DFT results

K2Zr(BO3)2 in R-3m; r2SCAN; band-gap shift per unit pressure 16.3 meV/GPa; calculated volume deformation potential of the band gap aV -1.02 eV; calculated dE_g^dir/d ln V -1.02 eV; hydrostatic bulk modulus 62.5 GPa
K3Sr3P2Sb in P-62m; r2SCAN; formation energy per atom -0.73 eV per atom
Pt14CuGe in C2/m, treated as non-magnetic; r2SCAN; formation energy per atom -0.08 eV per atom
Nb3S4Se2 in P3m1; rSCAN; near-Fermi-level density of states (DOS, window half-width ≈ 0.2 eV) 0.900 states/eV per atom
Gd2S3-type Y2O3; r2SCAN (remark: doubtful); hole conductivity effective mass (directional harmonic mean) 1.372 m0
Ti2GeN in R-3m; HSE06; softest optical mode frequency at q = 0 (negative if unstable) 116.5 cm-1
Ba2Ag2TeSF2 in P4mm; r2SCAN; band-gap shift per unit pressure 60.4 meV/GPa; calculated volume deformation potential of the band gap aV -3.07 eV; calculated dE_g^dir/d ln V -3.07 eV; hydrostatic bulk modulus 50.8 GPa
amorphous Ta0.6Al0.24Ge0.16O2.18; r2SCAN+rVV10 (remark: a learned potential made the glass); average Born effective charge of Al 3.22 e; average Born effective charge of Ge 3.78 e; average Born effective charge of O -2.23 e; average Born effective charge of Ta 5.79 e
tetragonal Sr2MgMoO6, Mo-site vacancy; HSE06 (remark: further charges may be stable); transition level (4+/3+) above Ev 0.27 eV; transition level (4+/3+) below Ec 3.28 eV; triple donor level (3+/2+) above Ev 0.84 eV; triple donor level (3+/2+) below Ec 2.70 eV; transition level (2+/2-) above Ev 2.18 eV; transition level (2+/2-) below Ec 1.37 eV
Rb5AgO2S in P4/mmm; r2SCAN+rVV10; modulus of rigidity (G) 10.3 GPa; Young's modulus E 27.3 GPa; Poisson ratio 0.33; crystal density 3.57 g/cc; hydrostatic bulk modulus 25.6 GPa; universal elastic anisotropy index 1.7
Sr3CoON2 in P4/mmm; r2SCAN; highest spin moment in any atom-centred sphere 2.06 μB
Ti2FeIn in P4/mmm; r2SCAN; average interband contribution to Im(ε) in the 800–2500 nm range 30
TiV12Al3 in Pmmm; r2SCAN; highest spin moment in any atom-centred sphere 1.12 μB
olivine-type NaGdGeO4, at T = 300 K; r2SCAN; heat-carrier mean free path (median) 31 nm; thermal-conductivity-weighted median phonon group velocity 2.6 km s⁻¹; κ-weighted median phonon relaxation time 11 ps
Hf4V2Ga3C3 in C2/c; r2SCAN; volume 14.5 A^3/atom
CsAgPdBr6 in P312; r2SCAN+rVV10; convex hull distance ΔE_hull 107 meV atom⁻¹; cohesive energy 2.60 eV per atom; crystal density 4.18 g/cc
MnFe3Ni8 in Fmmm, [001]–[010] shear strain: +1.5%; EV93; calculated E_gap 0.00 eV
Zr5GaSb3 in P6_3/mcm; r2SCAN; σ_abs/V for a small spherical nanoparticle in water at λ = 400–700 nm 15 μm²/μm³; σ_abs/V for a small spherical nanoparticle in water at λ = 700–1350 nm 4.7 μm²/μm³
B2PAs in P-4m2, at 12 GPa; r2SCAN; calculated E_gap 1.21 eV
Hf3VO8 in C2/m, substitutional F impurity at the O site (site 3 of 3), 1 in every 32 substituted; r2SCAN; unit-cell edge length a 9.500 Å; length of lattice vector b 6.342 Å; unit-cell edge length c 4.765 Å; avg. dopant–NN distance (3 neighbors) 2.238 Å; ΔV_atom/V_atom 0.850 %
Sr2F5 in Ibam; r2SCAN; net magnetization 0.12 T; spin polarization P at the Fermi energy -100 %
MgLaZnIn in F-43m; PBEsol; G_Hill 26.47 GPa; VRH Young's modulus 68.51 GPa; C11 88.84 GPa; C12 38.80 GPa; C44 27.48 GPa; Voigt-Reuss-Hill Poisson ratio ν_VRH 0.294
Ti2Mo2C3 in C2/m; r2SCAN; second-order elastic constant C11 416 GPa; second-order elastic constant C12 138 GPa; second-order elastic constant C13 157 GPa; second-order elastic constant C22 448 GPa; second-order elastic constant C23 104 GPa; second-order elastic constant C33 521 GPa
Na3Ni2SnO6 in P-1; r2SCAN+U; convex hull distance ΔE_hull 11 meV atom⁻¹; crystal density 5.17 g/cc; DFT+SOC formation energy -1.646 eV per atom